Sr<sub>2</sub>Al<sub>2</sub>GeO<sub>7</sub> (P2<sub>1</sub>, No. 4) by r2SCAN meta-GGA => dE_g/dP 37.7 meV/GPa, calculated volume deformation potential of the band gap a<sub>V</sub> -3.74 eV, calculated slope of the minimum direct gap vs. ln(V/V<sub>0</sub>) -3.40 eV, modulus of hydrostatic compression 99.1 GPa
Ba2CuO6H6 (P21/c) by r2SCAN meta-GGA => F<sub>vib</sub>(50 K) 154 meV per atom, F<sub>vib</sub>(100 K) 152 meV per atom, F<sub>vib</sub>(200 K) 143 meV per atom, F<sub>vib</sub>(298 K) 127 meV per atom, F<sub>vib</sub>(600 K) 50 meV per atom, F<sub>vib</sub>(1000 K) -99 meV per atom
Ir<sub>2</sub>MnGa (P4/mmm, No. 123) by r2SCAN meta-GGA => ρλ along the worst axis 15.5 ×10⁻¹⁶ Ω m²
LiSr2LaSe4 (P2/m) by PET-OMat-S (machine-learned potential) => bulk modulus K 41 GPa
VNi<sub>4</sub>Ga (C2/m, No. 12) by r2SCAN meta-GGA => unsigned quadrupole coupling constant (QCC) of Ga 13.8 MHz, highest Ga NQR frequency 7.01 MHz
Sr<sub>2</sub>Rh<sub>2</sub>Al(11-1) surface (C2/c, No. 15) by r2SCAN meta-GGA => workfunction 2.58 eV
NaCu<sub>3</sub>Ru<sub>4</sub>O<sub>12</sub> (Im-3, No. 204) by r2SCAN meta-GGA => formation enthalpy -1.13 eV/atom
Zr<sub>4</sub>RhCu (P4/mmm, No. 123) by r2SCAN meta-GGA => average Bader charge of Zr 0.81 e, average Bader charge of Rh -1.70 e, average Bader charge of Cu -1.20 e
Y<sub>2</sub>GaSe (Cmcm, No. 63) by r2SCAN meta-GGA => ε<sub>2</sub>^inter(3 eV) 6.1, ε<sub>2</sub>^inter(5 eV) 8.4
zircon-type HoVO<sub>4</sub> by MS2 => formation enthalpy -3.10 eV/atom
Ta<sub>2</sub>VRh (P4/mmm, No. 123) by r2SCAN meta-GGA => plasma frequency 4.58 eV, square root of the mean-square Fermi velocity 3.96 ×10⁵ m/s, ρ<sub>0λ</sub> product 10.4 ×10⁻¹⁶ Ω m², ħω_p,min 3.66 eV, ħω_p (max) 4.97 eV, ρ<sub>0λ</sub> along the best axis 8.80 ×10⁻¹⁶ Ω m²
CrRu<sub>2</sub>Ir<sub>6</sub> (C2/m, No. 12), +1.6% isotropic strain within the (001) plane by HSEsol => calculated VBM–CBM gap 0.00 eV
Ta<sub>4</sub>ZnGaC<sub>2</sub>(11-20) surface (P-6m2, No. 187), thickness t = 6.2 Å by HSE06 hybrid DFT => calculated VBM–CBM gap 0.00 eV
C<sub>15</sub>H<sub>17</sub>N<sub>5</sub>O<sub>2</sub> (P-1, No. 2) by r2SCAN+rVV10 => convex hull distance ΔE<sub>hull</sub> 220 meV per atom, cohesive energy 4.86 eV/atom, density ρ 1.41 g/cm3
C11H18N4O5SZn (P-1) by r2SCAN+rVV10 => calculated VBM–CBM gap 4.53 eV
TlSbSe2 (P21/m) by r2SCAN+rVV10 => stiffness matrix element C<sub>44</sub> 5.4 GPa, stiffness matrix element C<sub>55</sub> 9.2 GPa, stiffness matrix element C<sub>66</sub> 37.5 GPa, stiffness matrix element C<sub>15</sub> -0.2 GPa, stiffness matrix element C<sub>25</sub> 0.0 GPa, stiffness matrix element C<sub>35</sub> -2.4 GPa